Calculated properties

We ran HSE06 on rhombohedral Lu3GaO6 (R-3, No. 148) and found that its calculated Eg is 5.63 eV.